Computed values

| Compound | Symmetry | Case | Functional | Remark | Result |
|---|---|---|---|---|---|
| calcium ferrite-type strontium scandate | - | fluorine at the oxygen position, site 4c at 0.38 0.25 0.52, in the growth that favours it most | r2SCAN with HSE06 band edges | further charges may be stable | energy of formation for net charge +1 with the electron chemical potential at the VBM -3.74 eV; energy of formation for net charge 0 with the electron chemical potential at the VBM 1.30 eV |
| defect chalcopyrite ZnGa2S4 | I-4 | Ga vacancy, site 2b at 0 0 0.5, in the growth that favours it most | r2SCAN with HSE06 band edges | further charges may be stable | energy of formation for net charge +3 with the electron chemical potential at the VBM 0.72 eV; energy of formation for net charge +2 with the electron chemical potential at the VBM 0.98 eV; energy of formation for net charge +1 with the electron chemical potential at the VBM 1.80 eV; energy of formation for net charge 0 with the electron chemical potential at the VBM 3.65 eV; energy of formation for net charge -1 with the electron chemical potential at the VBM 4.65 eV; energy of formation for net charge -2 with the electron chemical potential at the VBM 6.27 eV |
| Ba3In2P4 | C2/c | tin at the indium position, in the growth that favours it most | r2SCAN+rVV10 with HSE06 band edges | - | energy of formation for net charge +1 with the electron chemical potential at the VBM -0.53 eV; energy of formation for net charge -1 with the electron chemical potential at the VBM 2.20 eV; energy of formation for net charge -2 with the electron chemical potential at the VBM 3.68 eV; energy of formation for net charge -3 with the electron chemical potential at the VBM 5.54 eV |
| Cd(HF)(AsF6)2 | P21/c | F vacancy, site 4e at 0.35 0.72 0.16, in the growth that favours it most | r2SCAN with HSE06 band edges | From another starting structure this defect rearranged the whole cell, so a lower form exists, its energies are upper limits, and its levels may be wrong | energy of formation for net charge +1 with the electron chemical potential at the VBM -2.94 eV; energy of formation for net charge 0 with the electron chemical potential at the VBM 1.43 eV; energy of formation for net charge -1 with the electron chemical potential at the VBM 6.25 eV |
| BaZrO3 (barium zirconate) | I4/mcm | aluminum at the zirconium position, in the growth that favours it most | r2SCAN with HSE06 band edges | - | energy of formation for net charge +3 with the electron chemical potential at the VBM 1.11 eV; energy of formation for net charge +1 with the electron chemical potential at the VBM 0.97 eV; energy of formation for net charge 0 with the electron chemical potential at the VBM 1.77 eV; energy of formation for net charge -1 with the electron chemical potential at the VBM 2.71 eV |
| MgSnO3 | R3c | Sn on Mg's site, in the growth that favours it most | r2SCAN with HSE06 band edges | further charges may be stable | energy of formation for net charge +2 with the electron chemical potential at the VBM -5.67 eV |
| In2Te2Se | Cc | Te on Se's site, in the growth that favours it most | r2SCAN+rVV10 with HSE06 band edges | - | energy of formation for net charge +2 with the electron chemical potential at the VBM 0.96 eV; energy of formation for net charge +1 with the electron chemical potential at the VBM 0.08 eV; energy of formation for net charge 0 with the electron chemical potential at the VBM -0.01 eV |
| O9Si3SnSr | P-6c2 | silicon-on-tin antisite, in the growth that favours it most | r2SCAN with HSE06 band edges | - | energy of formation for net charge 0 with the electron chemical potential at the VBM 1.02 eV |
| CsS4SiSm | P2_12_12_1 | barium at the cesium position, in the growth that favours it most | r2SCAN+rVV10 with HSE06 band edges | further charges may be stable | energy of formation for net charge +1 with the electron chemical potential at the VBM -1.69 eV |
| Ba(AsF6)2 (barium hexafluoroarsenate) | P1 | germanium at the arsenic position, site 1a at 0.9 0.67 0.74, in the growth that favours it most | r2SCAN+rVV10 with HSE06 band edges | further charges may be stable | energy of formation for net charge +1 with the electron chemical potential at the VBM 1.34 eV; energy of formation for net charge 0 with the electron chemical potential at the VBM 1.95 eV; energy of formation for net charge -1 with the electron chemical potential at the VBM 4.52 eV |
| Ba2OSe | Pmn2_1 | nitrogen at the selenium position, in the growth that favours it most | r2SCAN+rVV10 with HSE06 band edges | - | energy of formation for net charge +1 with the electron chemical potential at the VBM 0.48 eV; energy of formation for net charge 0 with the electron chemical potential at the VBM 1.08 eV; energy of formation for net charge -1 with the electron chemical potential at the VBM 2.60 eV |
| O5Sn2Zn | Cmcm | nitrogen at the oxygen position, site 4c at 0 0.78 0.25, in the growth that favours it most | r2SCAN with HSE06 band edges | - | energy of formation for net charge +1 with the electron chemical potential at the VBM 2.65 eV; energy of formation for net charge 0 with the electron chemical potential at the VBM 2.96 eV; energy of formation for net charge -1 with the electron chemical potential at the VBM 4.16 eV |
| ordered CdTe0.75Se0.25 | P-43m | terbium at the cadmium position, in the growth that favours it most | r2SCAN+rVV10 with HSE06 band edges | further charges may be stable | energy of formation for net charge +1 with the electron chemical potential at the VBM 0.53 eV; energy of formation for net charge 0 with the electron chemical potential at the VBM 1.95 eV |
| 4H-germanium | - | hydrogen in an interstitial position, in the growth that favours it most | r2SCAN with HSE06 band edges | - | energy of formation for net charge +1 with the electron chemical potential at the VBM 1.98 eV; energy of formation for net charge -1 with the electron chemical potential at the VBM 2.37 eV |
| GePdS3 | C2/m | germanium-on-palladium antisite, in the growth that favours it most | r2SCAN+rVV10 with HSE06 band edges | further charges may be stable | energy of formation for net charge +2 with the electron chemical potential at the VBM -0.34 eV; energy of formation for net charge +1 with the electron chemical potential at the VBM -0.26 eV; energy of formation for net charge 0 with the electron chemical potential at the VBM 0.60 eV |
| HgCd3S4 | P-43m | Cd on Hg's site, in the growth that favours it most | r2SCAN+rVV10 with HSE06 band edges | - | energy of formation for net charge +2 with the electron chemical potential at the VBM 0.88 eV; energy of formation for net charge 0 with the electron chemical potential at the VBM -0.09 eV |
| CaO21P6Ta2 | C2/m | calcium self-interstitial, in the growth that favours it most | r2SCAN with HSE06 band edges | further charges may be stable | energy of formation for net charge +2 with the electron chemical potential at the VBM -4.98 eV; energy of formation for net charge +1 with the electron chemical potential at the VBM -1.42 eV |
| Li2Ba2SbAs | P-6m2 | Mg on Li's site, site 1d at 1/3 2/3 0.5, in the growth that favours it most | r2SCAN+rVV10 with HSE06 band edges | further charges may be stable | energy of formation for net charge +1 with the electron chemical potential at the VBM -0.50 eV |
| AgGaMg2Te4 | I-42m | aluminum at the magnesium position, in the growth that favours it most | r2SCAN+rVV10 with HSE06 band edges | - | energy of formation for net charge +1 with the electron chemical potential at the VBM -0.75 eV; energy of formation for net charge -1 with the electron chemical potential at the VBM 3.13 eV; energy of formation for net charge -3 with the electron chemical potential at the VBM 8.44 eV |
| spinel Y2MgS4 | Fd-3m | Y vacancy, in the growth that favours it most | r2SCAN with HSE06 band edges | further charges may be stable | energy of formation for net charge -3 with the electron chemical potential at the VBM 7.84 eV |
| zinc-blende ZnTe | - | aluminum at the zinc position, in the growth that favours it most | r2SCAN+rVV10 with HSE06 band edges | - | energy of formation for net charge +1 with the electron chemical potential at the VBM -0.84 eV; energy of formation for net charge -1 with the electron chemical potential at the VBM 3.56 eV |
| LaSb3Te6 | P2_1/m | antimony vacancy, site 2e at 0.61 0.25 0.14, in the growth that favours it most | r2SCAN+rVV10 with HSE06 band edges | further charges may be stable | energy of formation for net charge +1 with the electron chemical potential at the VBM 1.17 eV; energy of formation for net charge -1 with the electron chemical potential at the VBM 1.25 eV; energy of formation for net charge -3 with the electron chemical potential at the VBM 1.83 eV |
| AgP2ScSe6 | P-31c | sulfur at the selenium position, in the growth that favours it most | r2SCAN+rVV10 with HSE06 band edges | further charges may be stable | energy of formation for net charge 0 with the electron chemical potential at the VBM 0.04 eV |
| SiO2 (silica) | I-42d | lithium in an interstitial position, in the growth that favours it most | r2SCAN with HSE06 band edges | further charges may be stable | energy of formation for net charge +1 with the electron chemical potential at the VBM -3.95 eV |